First-principles data

Calculations on InFrSe [Cmcm] with r²SCAN+rVV10 yield a DOS at the Fermi level (SOC included) of 0.02 per eV per atom.

With r²SCAN+rVV10, we obtain for AuSnTe [Pca21] a DOS at the Fermi level (SOC included) of 0.46 per eV per atom.

With r²SCAN+rVV10, we obtain for ScCe₃Tl₃S₈ [R-3m] a DOS at the Fermi level (SOC included) of 0.99 per eV per atom.

With r2SCAN, we obtain for Sn₂In₃AuCa₃ [P-62m] a DOS at the Fermi level (SOC included) of 0.19 per eV per atom.

Calculations on RbNa2Te2 [P21/m] with r²SCAN+rVV10 yield a DOS at the Fermi level (SOC included) of 0.05 per eV per atom.

With r2SCAN, we obtain for Sn₆Ru₃Sr [Cmcm] a DOS at the Fermi level (SOC included) of 0.43 per eV per atom.

With r2SCAN, we obtain for BiAu₂Mg₂ [P4/mbm] a DOS at the Fermi level (SOC included) of 0.33 per eV per atom.

Calculations on Sn₂AuPdSr [I-4m2] with r2SCAN yield a DOS at the Fermi level (SOC included) of 0.44 per eV per atom.

With r2SCAN, we obtain for Al₆Ga₂Hf [C2/m] a DOS at the Fermi level (SOC included) of 0.35 per eV per atom.

Calculations on Ga₄Au₃MgSr₂ [P-4m2] with r2SCAN yield a DOS at the Fermi level (SOC included) of 0.47 per eV per atom.

Calculations on InZn₂Hf₃ [P4/mmm] with r2SCAN yield a DOS at the Fermi level (SOC included) of 0.75 per eV per atom.

With r2SCAN, we obtain for Al₈Zn₃Ir₂ [Cmmm] a DOS at the Fermi level (SOC included) of 0.33 per eV per atom and a cohesive energy including spin-orbit coupling of 3.93 eV per atom.

Calculations on Sn₂CuPt₉ [P4/mmm] with r2SCAN yield a DOS at the Fermi level (SOC included) of 0.70 per eV per atom.

Calculations on FeNiIr2 [C2/m] with r2SCAN yield a DOS at the Fermi level (SOC included) of 0.91 per eV per atom and a cohesive energy including spin-orbit coupling of 5.58 eV per atom.

Calculations on V2RhPd2Pt [Pmc21] with r2SCAN yield a DOS at the Fermi level (SOC included) of 0.82 per eV per atom.

Calculations on Bi₂CuBa [Cmcm] with r²SCAN+rVV10 yield a DOS at the Fermi level (SOC included) of 0.36 per eV per atom.